DFT results

r2SCAN meta-GGA run on Cr3FeAs4 in P2/m finished: electrons per atom (filled shells, Cr 3d) = 4.9, band centre from the Fermi level (filled shells, Cr 3d) = -2.35 eV, electrons per atom (filled shells, Fe 3d) = 6.5, band centre from the Fermi level (filled shells, Fe 3d) = -3.43 eV, electrons per atom (filled shells, As 4s) = 1.6, band centre from the Fermi level (filled shells, As 4s) = -11.40 eV
r2SCAN meta-GGA run on TiW in P21/m finished: electrons per atom (filled shells, Ti 3d) = 2.9, band centre from the Fermi level (filled shells, Ti 3d) = -1.30 eV, electrons per atom (filled shells, W 5d) = 5.1, band centre from the Fermi level (filled shells, W 5d) = -2.16 eV
r2SCAN meta-GGA run on MgCu14Si in Amm2 finished: electrons per atom (filled shells, Cu 3d) = 9.8, band centre from the Fermi level (filled shells, Cu 3d) = -3.13 eV, electrons per atom (filled shells, Si 3p) = 3.6, band centre from the Fermi level (filled shells, Si 3p) = -4.41 eV
r2SCAN+U run on Ca2PbCuF8 in P-1 finished: electrons per atom (filled shells, Pb 6s) = 1.9, band centre from the valence band top (filled shells, Pb 6s) = -4.33 eV, electrons per atom (filled shells, Pb 6p) = 0.7, band centre from the valence band top (filled shells, Pb 6p) = -3.77 eV, electrons per atom (filled shells, Cu 3d) = 9.1, band centre from the valence band top (filled shells, Cu 3d) = -3.47 eV
r2SCAN meta-GGA run on LaMgRh4 in F-43m finished: electrons per atom (filled shells, La 5d) = 2.4, band centre from the Fermi level (filled shells, La 5d) = -2.50 eV, electrons per atom (filled shells, La 4f) = 0.2, band centre from the Fermi level (filled shells, La 4f) = -1.75 eV, electrons per atom (filled shells, Rh 4d) = 8.3, band centre from the Fermi level (filled shells, Rh 4d) = -2.28 eV
r2SCAN meta-GGA run on SrLa2RhO6 in P21/c finished: electrons per atom (filled shells, La 5d) = 1.2, band centre from the valence band top (filled shells, La 5d) = -3.37 eV, electrons per atom (filled shells, La 4f) = 0.2, band centre from the valence band top (filled shells, La 4f) = -2.49 eV, electrons per atom (filled shells, Rh 4d) = 6.9, band centre from the valence band top (filled shells, Rh 4d) = -3.28 eV
r2SCAN meta-GGA run on CeRh2As2 in P4/nmm finished: electrons per atom (filled shells, As 4s) = 1.5, band centre from the Fermi level (filled shells, As 4s) = -12.00 eV, electrons per atom (filled shells, As 4p) = 3.4, band centre from the Fermi level (filled shells, As 4p) = -4.32 eV
r2SCAN meta-GGA run on Mn3Rh4Sb in I4/mmm finished: electrons per atom (filled shells, Sb 5p) = 3.3, band centre from the Fermi level (filled shells, Sb 5p) = -5.25 eV
r2SCAN meta-GGA run on Sc3RhAl3Sn2 in P-62m finished: electrons per atom (filled shells, Sn 5s) = 1.3, band centre from the Fermi level (filled shells, Sn 5s) = -8.38 eV, electrons per atom (filled shells, Sn 5p) = 3.2, band centre from the Fermi level (filled shells, Sn 5p) = -3.21 eV
r2SCAN+rVV10 run on Cu3NbTe3S in R3m finished: electrons per atom (filled shells, Te 5p) = 4.4, band centre from the valence band top (filled shells, Te 5p) = -3.04 eV, electrons per atom (filled shells, S 3p) = 4.6, band centre from the valence band top (filled shells, S 3p) = -4.19 eV
r2SCAN meta-GGA run on RaAl2Sb2O7 in R32 finished: electrons per atom (filled shells, Al 3p) = 0.7, band centre from the valence band top (filled shells, Al 3p) = -3.35 eV, electrons per atom (filled shells, Sb 5s) = 1.4, band centre from the valence band top (filled shells, Sb 5s) = -5.65 eV, electrons per atom (filled shells, Sb 5p) = 1.6, band centre from the valence band top (filled shells, Sb 5p) = -3.00 eV
r2SCAN+rVV10 run on C4H12Cl2FeO4 in P21/c finished: electrons per atom (filled shells, Fe 3d) = 6.2, band centre from the valence band top (filled shells, Fe 3d) = -3.05 eV, electrons per atom (filled shells, H 1s) = 0.6, band centre from the valence band top (filled shells, H 1s) = -7.55 eV, electrons per atom (filled shells, C 2p) = 2.7, band centre from the valence band top (filled shells, C 2p) = -7.28 eV
r2SCAN meta-GGA run on Ni7RhPt2 in P-1 finished: electrons per atom (filled shells, Ni 3d) = 8.8, band centre from the Fermi level (filled shells, Ni 3d) = -2.17 eV, electrons per atom (filled shells, Rh 4d) = 8.3, band centre from the Fermi level (filled shells, Rh 4d) = -3.01 eV, electrons per atom (filled shells, Pt 5d) = 9.0, band centre from the Fermi level (filled shells, Pt 5d) = -4.05 eV
r2SCAN meta-GGA run on La2Pd6Al in R-3m finished: electrons per atom (filled shells, La 5d) = 2.0, band centre from the Fermi level (filled shells, La 5d) = -3.12 eV, electrons per atom (filled shells, La 4f) = 0.2, band centre from the Fermi level (filled shells, La 4f) = -2.70 eV, electrons per atom (filled shells, Pd 4d) = 9.3, band centre from the Fermi level (filled shells, Pd 4d) = -3.26 eV
r2SCAN+rVV10 run on C12H12CoN2O6V2 in P-1 finished: electrons per atom (filled shells, V 3d) = 3.0, band centre from the valence band top (filled shells, V 3d) = -4.76 eV, electrons per atom (filled shells, C 2p) = 2.7, band centre from the valence band top (filled shells, C 2p) = -5.55 eV, electrons per atom (filled shells, O 2p) = 4.8, band centre from the valence band top (filled shells, O 2p) = -3.92 eV
r2SCAN meta-GGA run on potassium hexafluorogallate in R-3 finished: electrons per atom (filled shells, F 2p) = 5.7, band centre from the valence band top (filled shells, F 2p) = -0.90 eV
r2SCAN meta-GGA run on HfTiMnIn in P4mm finished: electrons per atom (filled shells, In 5s) = 1.1, band centre from the Fermi level (filled shells, In 5s) = -6.29 eV, electrons per atom (filled shells, In 5p) = 2.5, band centre from the Fermi level (filled shells, In 5p) = -2.97 eV
r2SCAN meta-GGA run on LaPaN2Te in I4mm finished: electrons per atom (filled shells, La 5d) = 1.6, band centre from the valence band top (filled shells, La 5d) = -2.76 eV, electrons per atom (filled shells, La 4f) = 0.2, band centre from the valence band top (filled shells, La 4f) = -1.75 eV, electrons per atom (filled shells, Pa 6d) = 2.2, band centre from the valence band top (filled shells, Pa 6d) = -3.40 eV
r2SCAN meta-GGA run on La4As2O4S5 in P1 finished: electrons per atom (filled shells, As 4p) = 2.3, band centre from the valence band top (filled shells, As 4p) = -3.73 eV, electrons per atom (filled shells, O 2p) = 4.7, band centre from the valence band top (filled shells, O 2p) = -2.70 eV, electrons per atom (filled shells, S 3p) = 4.5, band centre from the valence band top (filled shells, S 3p) = -2.37 eV
r2SCAN+rVV10 run on C2H5N11O2 in P-1 finished: electrons per atom (filled shells, N 2p) = 3.2, band centre from the valence band top (filled shells, N 2p) = -5.23 eV
r2SCAN meta-GGA run on CaNiIn2 in Cmcm finished: electrons per atom (filled shells, Ni 3d) = 9.0, band centre from the Fermi level (filled shells, Ni 3d) = -1.53 eV, electrons per atom (filled shells, In 5s) = 1.3, band centre from the Fermi level (filled shells, In 5s) = -5.72 eV, electrons per atom (filled shells, In 5p) = 2.5, band centre from the Fermi level (filled shells, In 5p) = -2.70 eV
r2SCAN meta-GGA run on BaCaMg17 in R3m finished: electrons per atom (filled shells, Ba 5p) = 6.0, band centre from the Fermi level (filled shells, Ba 5p) = -13.69 eV
r2SCAN meta-GGA run on CaRu2GeAs in I4mm finished: electrons per atom (filled shells, Ru 4d) = 7.6, band centre from the Fermi level (filled shells, Ru 4d) = -2.29 eV, electrons per atom (filled shells, Ge 4s) = 1.4, band centre from the Fermi level (filled shells, Ge 4s) = -9.08 eV, electrons per atom (filled shells, Ge 4p) = 2.9, band centre from the Fermi level (filled shells, Ge 4p) = -3.53 eV
r2SCAN meta-GGA run on Pt2TiSi in Cmcm finished: electrons per atom (filled shells, Pt 5d) = 8.9, band centre from the Fermi level (filled shells, Pt 5d) = -4.56 eV, electrons per atom (filled shells, Ti 3d) = 2.8, band centre from the Fermi level (filled shells, Ti 3d) = -2.42 eV, electrons per atom (filled shells, Si 3p) = 3.0, band centre from the Fermi level (filled shells, Si 3p) = -5.21 eV
r2SCAN+rVV10 run on C24H24N6O8S2Zn in P-1 finished: electrons per atom (filled shells, C 2p) = 2.8, band centre from the valence band top (filled shells, C 2p) = -5.08 eV, electrons per atom (filled shells, O 2p) = 4.9, band centre from the valence band top (filled shells, O 2p) = -4.48 eV, electrons per atom (filled shells, S 3p) = 1.4, band centre from the valence band top (filled shells, S 3p) = -7.46 eV
r2SCAN+U run on K4AgNp3O12 in Im-3m finished: electrons per atom (filled shells, K 3p) = 6.0, band centre from the Fermi level (filled shells, K 3p) = -12.29 eV, electrons per atom (filled shells, Ag 4d) = 9.5, band centre from the Fermi level (filled shells, Ag 4d) = -2.62 eV, electrons per atom (filled shells, Np 6d) = 1.7, band centre from the Fermi level (filled shells, Np 6d) = -3.66 eV
r2SCAN meta-GGA run on LiZr5P6 in C2/m finished: electrons per atom (filled shells, Zr 4d) = 3.0, electrons per atom (filled shells, P 3p) = 3.9, band centre from the Fermi level (filled shells, P 3p) = -3.53 eV
r2SCAN+rVV10 run on CaPdBi2 in Cmcm finished: electrons per atom (filled shells, Pd 4d) = 9.4, band centre from the Fermi level (filled shells, Pd 4d) = -3.11 eV, electrons per atom (filled shells, Bi 6s) = 1.9, band centre from the Fermi level (filled shells, Bi 6s) = -11.08 eV, electrons per atom (filled shells, Bi 6p) = 3.6, band centre from the Fermi level (filled shells, Bi 6p) = -3.03 eV
r2SCAN meta-GGA run on WMnRuGa in F-43m finished: electrons per atom (filled shells, W 5d) = 4.7, band centre from the Fermi level (filled shells, W 5d) = -3.69 eV, electrons per atom (filled shells, Mn 3d) = 6.0, band centre from the Fermi level (filled shells, Mn 3d) = -1.65 eV, electrons per atom (filled shells, Ru 4d) = 7.4, band centre from the Fermi level (filled shells, Ru 4d) = -3.42 eV
r2SCAN+rVV10 run on Ba2SrPd4Bi3 in P-4m2 finished: electrons per atom (filled shells, Bi 6p) = 3.9, band centre from the Fermi level (filled shells, Bi 6p) = -2.70 eV
r2SCAN+rVV10 run on K2CaCdBi2 in Ibam finished: electrons per atom (filled shells, K 3p) = 6.0, band centre from the valence band top (filled shells, K 3p) = -14.61 eV, electrons per atom (filled shells, Cd 4d) = 10, band centre from the valence band top (filled shells, Cd 4d) = -8.36 eV, electrons per atom (filled shells, Bi 6s) = 1.8, band centre from the valence band top (filled shells, Bi 6s) = -9.85 eV
r2SCAN meta-GGA run on Gd(CN2)Cl in P21/m finished: electrons per atom (filled shells, Gd 5d) = 1.3, band centre from the valence band top (filled shells, Gd 5d) = -3.44 eV, electrons per atom (filled shells, Gd 4f) = 7.1, band centre from the valence band top (filled shells, Gd 4f) = -3.82 eV, electrons per atom (filled shells, C 2p) = 1.9, band centre from the valence band top (filled shells, C 2p) = -4.75 eV